MgHfO₃ (magnesium hafnium oxide) (R3̄), conduction-band electrons by HSE06 + spin-orbit coupling => Seebeck coefficient (1e+18 cm⁻³ doping, 900 K) -840 μV K⁻¹, Seebeck coefficient (1e+19 cm⁻³ doping, 900 K) -642 μV K⁻¹, Seebeck coefficient (1e+20 cm⁻³ doping, 900 K) -444 μV K⁻¹, Seebeck coefficient (1e+21 cm⁻³ doping, 900 K) -243 μV K⁻¹
ordered BaTe₀.₂₅Se₀.₇₅ (Pmmm), conduction-band electrons by HSE06 + spin-orbit coupling => Seebeck coefficient (1e+18 cm⁻³ doping, 900 K) -636 μV K⁻¹, Seebeck coefficient (1e+19 cm⁻³ doping, 900 K) -438 μV K⁻¹, Seebeck coefficient (1e+20 cm⁻³ doping, 900 K) -245 μV K⁻¹, Seebeck coefficient (1e+21 cm⁻³ doping, 900 K) -86 μV K⁻¹